Computed values

When tetragonal TmAgS$_{2}$ (I4$_{1}$md) is calculated with r²SCAN (remark: 4f levels left out), the energy above the ground-state hull is 18 meV/atom and the mass density is 6.66 g/cm3.
We ran r²SCAN+rVV10 on RaSrBiAt (R3m) and found that its energy above the ground-state hull is 18 meV/atom, its mass density is 6.53 g/cm3 and its ΔH$_{f}$ (incl. SOC) is -1.310 eV/atom.
We ran r²SCAN+rVV10 on monoclinic Cs$_{2}$SiOSe$_{2}$ (C2/m) and found that its energy above the ground-state hull is 70 meV/atom, its cohesive energy (E$_{coh}$) is 4.11 eV/atom and its mass density is 3.97 g/cm3.
When trigonal BaCoV$_{2}$O$_{8}$ (P$\bar{3}$) is calculated with r²SCAN+U, the energy above the ground-state hull is 83 meV/atom and the mass density is 4.35 g/cm3.
When monoclinic SrGe(AsO$_{4}$)$_{2}$ (C2/m) is calculated with r²SCAN, the energy above the ground-state hull is 28 meV/atom, the cohesive energy (E$_{coh}$) is 4.72 eV/atom and the mass density is 4.62 g/cm3.
When monoclinic Rb$_{3}$InBr$_{6}$ (P2$_{1}$/c) is calculated with r²SCAN+rVV10, the energy above the ground-state hull is 31 meV/atom, the cohesive energy (E$_{coh}$) is 3.02 eV/atom and the mass density is 3.86 g/cm3.
When trigonal K$_{3}$H$_{2}$Br (P$\bar{3}$m1) is calculated with r²SCAN+rVV10, the energy above the ground-state hull is 26 meV/atom, the cohesive energy (E$_{coh}$) is 2.33 eV/atom and the mass density is 2.07 g/cm3.
When monoclinic AgCo$_{2}$GaF$_{8}$ (C2/m) is calculated with r²SCAN+U, the energy above the ground-state hull is 75 meV/atom and the mass density is 4.92 g/cm3.
When KNpGeO5 (C2/c) is calculated with r²SCAN, the energy above the ground-state hull is 46 meV/atom, the cohesive energy (E$_{coh}$) is 5.46 eV/atom, the mass density is 5.67 g/cm3 and the ΔH$_{f}$ (incl. SOC) is -2.564 eV/atom.
When Tutton salt K$_{2}$Mg(SO$_{4}$)$_{2}$·6H$_{2}$O is calculated with r²SCAN, the energy above the ground-state hull is 0.0 meV/atom, the cohesive energy (E$_{coh}$) is 3.98 eV/atom and the mass density is 2.06 g/cm3. In the lab, K2Mg(SO4)2·6H2O (P21/c) shows a density of 2.03 g/cm³ (picromerite, 293 K).
When monoclinic Hg$_{3}$O$_{2}$F$_{2}$ (P2$_{1}$/c) is calculated with r²SCAN, the energy above the ground-state hull is 30 meV/atom, the cohesive energy (E$_{coh}$) is 2.17 eV/atom, the mass density is 9.81 g/cm3 and the ΔH$_{f}$ (incl. SOC) is -0.900 eV/atom.
We ran r²SCAN on RbAsSeO6 (P312) and found that its energy above the ground-state hull is 36 meV/atom, its cohesive energy (E$_{coh}$) is 3.75 eV/atom and its mass density is 4.29 g/cm3.
When rhombohedral FeSnF$_{6}$·6H$_{2}$O (R$\bar{3}$) is calculated with r²SCAN+U+rVV10, the energy above the ground-state hull is 1 meV/atom, the mass density is 2.48 g/cm3 and the ΔH$_{f}$ (incl. SOC) is -1.587 eV/atom.
When orthorhombic zirconium oxydifluoride (ZrOF$_{2}$) (Pca2$_{1}$) is calculated with r²SCAN+rVV10, the energy above the ground-state hull is 52 meV/atom, the cohesive energy (E$_{coh}$) is 6.58 eV/atom and the mass density is 4.92 g/cm3.
We ran r²SCAN on monoclinic LaSbF$_{8}$ (P2$_{1}$/m) and found that its energy above the ground-state hull is 0.0 meV/atom, its cohesive energy (E$_{coh}$) is 4.61 eV/atom, its mass density is 4.47 g/cm3 and its ΔH$_{f}$ (incl. SOC) is -3.258 eV/atom.
We ran r²SCAN+rVV10 on SrCe2Se4 (I-42d) and found that its energy above the ground-state hull is 0.0 meV/atom, its cohesive energy (E$_{coh}$) is 5.34 eV/atom and its mass density is 6.12 g/cm3.
When orthorhombic Ag$_{2}$AsOF$_{5}$ (Imm2) is calculated with r²SCAN, the energy above the ground-state hull is 66 meV/atom, the cohesive energy (E$_{coh}$) is 3.38 eV/atom and the mass density is 4.36 g/cm3.
When monoclinic Tl$_{2}$SmTbS$_{4}$ (P2/m) is calculated with r²SCAN+rVV10 (remark: 4f levels left out), the energy above the ground-state hull is 1 meV/atom, the mass density is 6.66 g/cm3 and the ΔH$_{f}$ (incl. SOC) is -1.684 eV/atom.
We ran r²SCAN+rVV10 on triclinic C$_{12}$H$_{9}$ClN$_{2}$S (P$\bar{1}$) and found that its energy above the ground-state hull is 275 meV/atom, its cohesive energy (E$_{coh}$) is 5.09 eV/atom and its mass density is 1.55 g/cm3.
When Cs3RbCu2F9 (P-3m1) is calculated with r²SCAN, the energy above the ground-state hull is 47 meV/atom, the cohesive energy (E$_{coh}$) is 3.69 eV/atom and the mass density is 5.01 g/cm3.
We ran r²SCAN on EuSbO4 (P21/c) and found that its energy above the ground-state hull is 0.0 meV/atom, its cohesive energy (E$_{coh}$) is 5.01 eV/atom, its mass density is 7.25 g/cm3 and its ΔH$_{f}$ (incl. SOC) is -2.333 eV/atom.
When monoclinic K$_{3}$CeU$_{2}$Se$_{6}$ (C2/m) is calculated with r²SCAN+rVV10, the energy above the ground-state hull is 0.0 meV/atom, the cohesive energy (E$_{coh}$) is 4.71 eV/atom, the mass density is 5.45 g/cm3 and the ΔH$_{f}$ (incl. SOC) is -1.747 eV/atom.
We ran r²SCAN on NiInPaS3 (Cmcm) and found that its energy above the ground-state hull is 36 meV/atom, its cohesive energy (E$_{coh}$) is 4.91 eV/atom, its mass density is 6.09 g/cm3 and its ΔH$_{f}$ (incl. SOC) is -1.198 eV/atom.
When cubic BiRhTe (P2$_{1}$3) is calculated with r²SCAN, the energy above the ground-state hull is 0.0 meV/atom, the cohesive energy (E$_{coh}$) is 3.75 eV/atom, the mass density is 10.31 g/cm3 and the ΔH$_{f}$ (incl. SOC) is -0.379 eV/atom. Experiment gives BiRhTe (pyrite type) a density of 10.61 g/cm³ (298 K, X-ray density).